compound, space group, case, theory, remark, result
IrV, "Cmcm, No. 63", -, OFR2, -, N(E) within ~0.2 eV of E_F 0.568 states/eV per atom
Ga2PdPt3Y2, "P3m1, No. 156", -, AM05, -, N(E) within ~0.2 eV of E_F 0.502 states/eV per atom
Ti3AuIn2, P4/mmm, -, r2SCAN, -, N(E) within ~0.2 eV of E_F 0.880 states/eV per atom; arithmetic mean of the Voigt and Reuss shear moduli 59.21 GPa; VRH Young's modulus 152.3 GPa; elastic stiffness constant C11 179.5 GPa; elastic stiffness constant C12 83.48 GPa; elastic stiffness constant C13 93.02 GPa
Ga3Ti, "Pm-3m, No. 221", -, LDA, -, N(E) within ~0.2 eV of E_F 0.578 states/eV per atom; average Fermi velocity 5.287 10⁵ m/s
In2Ir, -, "slab model of the (110) surface, roughly 9 Å in thickness, outermost In sites occupied by Zn", r2SCAN, doubtful, N(E) within ~0.2 eV of E_F 0.482 states/eV per atom
Hf2CSn, R-3m, -, r2SCAN+SOC, -, N(E) within ~0.2 eV of E_F 0.446 states/eV per atom; average Fermi velocity 5.569 10⁵ m/s
Ni3Y2Zn, "R-3m, No. 166", -, HSE06, -, N(E) within ~0.2 eV of E_F 0.449 states/eV per atom
Mg3NbAu4, P4/mmm, -1% biaxial strain in the (001) plane, MS-PBEl, "doubtful: the k-mesh, or the interpolation on it, may be too coarse", N(E) within ~0.2 eV of E_F 0.405 states/eV per atom
CrN4V2W, "P-6m2, No. 187", uniaxial [0001] strain of -1.5%, r2SCAN, -, N(E) within ~0.2 eV of E_F 0.533 states/eV per atom; ΔE vs. the undeformed cell 5.179 meV per atom; uniaxial stress σ (positive in tension) -12.33 GPa
TeTi3, "Pm-3m, No. 221", -, r2SCAN, -, N(E) within ~0.2 eV of E_F 1.228 states/eV per atom; Drude plasma energy ħω_p averaged over directions 4.051 eV; ρ_0λ averaged over transport directions 9.836 10⁻¹⁶ Ω m²
TaCoSi, Cmcm, -, r2SCAN+rVV10, -, N(E) within ~0.2 eV of E_F 0.535 states/eV per atom
(001) Ga2PtZr surface, "Pnma, No. 62", film 14.8 angstroms in thickness, HSE06, -, N(E) within ~0.2 eV of E_F 0.365 states/eV per atom